Computed values

CaGaGeIr2(100) in I4mm by r2SCAN (remark: on (100), next to Ca and Ir) => r2SCAN E_act for surface dissociation of N2 (gas-phase initial state) 0.86 eV, r2SCAN N2* dissociation barrier 1.76 eV, DFT-r2SCAN transition-state energy for bond cleavage in N2 0.863 eV, energy of dissociatively adsorbed N2 with adjacent fragments, using the r²SCAN functional 0.38 eV